{"formula": "LiRuO4", "sg": "Cmcm", "xc": "DFT-r2SCAN", "heat of formation [eV per atom]": -1.17}
{"formula": "Heusler Co2FeSn", "sg": "Fm-3m", "xc": "DFT-r2SCAN", "heat of formation [eV per atom]": -0.07}